First-principles data

With r2SCAN with HSE06 band edges, we obtain for a S substitutional on P in As2LaP3 (space group P21/m, No. 11) (2e site at (0.28, 0.25, 0.93), most favorable growth conditions for the defect) a defect formation energy at mid-gap of 1.92 eV.
With r2SCAN+D3(BJ), we obtain for a (110)-oriented surface of Li2N5Ta3 (space group C2/m, No. 12) (film thickness 7.7 Å) a CBM depth below vacuum of 2.85 eV.
With HSE06, we obtain for HfN4Zr2 (space group Cmcm, No. 63) a calculated min. direct gap of 0.99 eV, a calculated band-gap energy (incl. SOC) of 0.75 eV, a ρ_calc of 8.21 g/cc and an energy above the lowest-energy combination of other phases of 55 meV/atom.
With r2SCAN, we obtain for La2Pt4GeP3 (space group P-4m2) a plasma energy ħω_p of 3.94 eV, an rms Fermi velocity ⟨v_F²⟩^(1/2) of 5.48 ×10⁵ m/s, a resistivity–mean free path product (ρλ) of 18.4 ×10⁻¹⁶ Ω m², a lowest Drude plasma frequency of 2.86 eV, a maximum Drude plasma frequency of 4.38 eV and a resistivity scaling figure of merit ρλ for the best axis of 15.0 ×10⁻¹⁶ Ω m².
Measurements on Bi12O20Ti (I23) find a refractive index of 2.65 (sillenite, single crystal). With HSE06, we obtain for sillenite Bi12O20Ti an ε_inf of 5.41, a RI of 2.33, a double refraction of 0.000, a below-gap reflectance of 0.159 and an electronic polarizability volume of 75.7 Å³ per formula unit.
Calculations on In3PdPt4Sr2 (space group P-4m2, No. 115) with r2SCAN yield an elastic shear modulus of 24.0 GPa, an elastic modulus (E) of 66.4 GPa, a ν of 0.38, a ρ_calc of 10.7 g/cc, a bulk modulus of 93.8 GPa and a universal anisotropy index A^U of 0.32.
With r2SCAN+rVV10, we obtain for BiSn4Te3 (space group I4/mmm, No. 139) a DOS(E_F) (with SOC) of 0.47 per eV per atom.
Calculations on HfNbS4 (space group C2/m, No. 12) with r2SCAN+rVV10 yield an unscreened plasma energy of the conduction electrons of 3.25 eV, a smallest principal value of unscreened ħω_p of 1.11 eV, a lowest plasmon energy of 1.19 eV, a spectral width of the transmission window above the plasmon of 0.06 eV, a total solar absorptance of an opaque surface of 65 % and a luminous transmittance of a 10 nm thick film of 44 %.